Calculated properties

DFT-r2SCAN gives CsSc16N16 in I4/mmm a net magnetic moment of 0.00 μB/formula unit.
DFT-r2SCAN gives NaSrLaBr6 in P3 a net moment per formula unit of 0.00 μB.
DFT-r2SCAN gives Ni3Sb2Se2 in R-3m a magnetic moment of 0.00 μB/formula unit.
r2SCAN+rVV10 gives HgZnO2 in P42/mmc a total magnetic moment of 0.00 μB per formula unit.
DFT-r2SCAN predicts that tellurohauchecornite (BiNi9TeS8) (remark: the magnetic order is undecided) has a net moment per formula unit of 0.00 μB.
r2SCAN+rVV10 predicts that Ir3In3As4 in Im-3m has a total spin moment of 0.00 μB per formula unit.
r2SCAN+D4 gives LaHg2 in P6/mmm a total magnetic moment of 0.2 μB/formula unit.
r2SCAN+U gives CoCr2O8 in P-1 a magnetic moment of 0.00 μB per formula unit.
DFT-r2SCAN gives Cu2BeGeSe4 in I-42m a net moment of 0.00 μB/formula unit.
r2SCAN+U gives NaFe3(SO4)2(OH)6 in C2 a net moment of 0.00 μB/formula unit.
r2SCAN+rVV10 predicts that NaNi2P2 in I4/mmm has a total magnetic moment per formula unit of 0.00 μB.
r2SCAN+U+rVV10 predicts that WMoO6 in Pmn21 has a net moment of 0.00 μB/formula unit.
r2SCAN+U predicts that Al2VSi2O8 in P-3 has a net magnetic moment of 0.00 μB/formula unit.
DFT-r2SCAN gives Sr2NiTeO6 in I4/m (remark: not the ground state) a total spin moment of 2.0 μB per formula unit.
rVV10 gives TiReS3Se in R3m (remark: another spin order may be lower) a magnetic moment per formula unit of 0.55 μB.
r2SCAN+U predicts that K3Ba2PuO6 in C2/m has a total magnetic moment per formula unit of 3.0 μB.
PBEsol+SOC predicts that Sr4IrO6 in R-3c has a total magnetization of 0.61 μB per formula unit.
DFT-r2SCAN gives KZnP in P63/mmc a total spin moment per formula unit of 0.00 μB.
DFT-r2SCAN gives Pd2O3 in Cmce a total magnetization of 0.00 μB per formula unit.
DFT-r2SCAN gives BaMnFeP2 in I-4m2 a magnetic moment of 0.99 μB per formula unit.
DFT (LDA) gives MgMn2Se4 in Fd-3m a total spin moment of 4.21 μB/formula unit.
DFT-PBE predicts that Li4LaTe3 in R-3m has a net moment of 0.00 μB/formula unit.
DFT-r2SCAN predicts that Nb12SnGeSb2 in Fm-3 has a net magnetisation per formula unit of 0.00 Bohr magnetons.
DFT-PBEsol predicts that NbFeB2 in Amm2 has a net magnetic moment of 1.74 μB/formula unit.
r2SCAN+rVV10 gives ScAs in P63/mmc a total spin moment per formula unit of 0.00 μB.
DFT-r2SCAN predicts that L12 FePd3 has a magnetic moment per formula unit of 4.41 μB.
DFT-r2SCAN gives SrZn2O3 in Immm a net moment per formula unit of 0.00 μB.
DFT-r2SCAN predicts that Li2BaGeTe4 in I-42m has a total magnetic moment per formula unit of 0.00 μB.
DFT-r2SCAN predicts that La3Ir4Ge13 in Pm-3n has a total spin moment of 0.00 μB per formula unit.
DFT-r2SCAN predicts that TaMn4Ga in F-43m has a net magnetisation per formula unit of 0.00 Bohr magnetons.
DFT-r2SCAN predicts that AgNb2Se4 in Pnma has a magnetic moment per formula unit of 0.00 μB.
DFT-r2SCAN gives Na2VO3 in Pnma (remark: the magnetic order is undecided) a magnetic moment of 1.00 μB per formula unit.